Compound & Symmetry & Functional & Result \\
\hline
Ag2Sn & C2/m & r²SCAN & DOS at the Fermi level (SOC included) 0.30 per eV per atom \\
Sc10Sn4N3 & I4/mmm & r²SCAN & DOS at the Fermi level (SOC included) 0.60 per eV per atom \\
VW4Al & C2/m & r²SCAN & DOS at the Fermi level (SOC included) 0.42 per eV per atom; atomisation energy per atom including spin-orbit effects 6.51 eV atom⁻¹ \\
Ca8PdAu2 & Cm & r²SCAN & DOS at the Fermi level (SOC included) 0.67 per eV per atom \\
ScIrGe & P4/nmm & r²SCAN & DOS at the Fermi level (SOC included) 0.30 per eV per atom \\
Rh2Pt6In & P42/mnm & r²SCAN & DOS at the Fermi level (SOC included) 1.03 per eV per atom \\
SrPd4GaSn2 & R-3m & r²SCAN & DOS at the Fermi level (SOC included) 0.42 per eV per atom \\
TaFeGa & Imma & r²SCAN & DOS at the Fermi level (SOC included) 0.46 per eV per atom \\
La4Ni2Au & Cc & r²SCAN & DOS at the Fermi level (SOC included) 0.86 per eV per atom \\
La10Ge3Te3 & P-62m & r²SCAN & DOS at the Fermi level (SOC included) 0.72 per eV per atom \\
Mg2Au4Zn3 & C2/m & r²SCAN & DOS at the Fermi level (SOC included) 0.25 per eV per atom \\
NaPu2F6 & I4/mmm & r²SCAN & DOS at the Fermi level (SOC included) 0.81 per eV per atom \\